crystal, symmetry, method, result
HfB, R-3m, r²SCAN, volume of the unit cell (hexagonal axes) 158.5 Å³; number of atoms in the cell 12
rhombohedral lanthanum tungsten nitride, -, r²SCAN, "volume of the unit cell (hexagonal axes, 30 atoms) 388.8 Å³"
strontium disilicide (SrSi₂), Cmmm, r²SCAN, volume of the unit cell 689.7 Å³; number of formula units Z 10
B8 magnesium telluride, -, SevenNet-0 (machine-learned potential), volume of the unit cell 108.0 Å³; number of formula units Z 2
rutile stannic oxide, -, r2SCAN+D3(BJ)-ATM, volume of the unit cell 72.15 Å³; number of formula units Z 2
chalcopyrite AgS₂Tl, -, r²SCAN, volume of the unit cell (Z = 4) 410.9 Å³; volume per atom 25.68 Å³
AlIr₃Sc₂, Cmmm, r²SCAN, volume of the unit cell (Z = 2) 185.6 Å³
CaPbS₂, P4/mmm, HSE, volume of the unit cell 100.0 Å³; number of atoms in the cell 4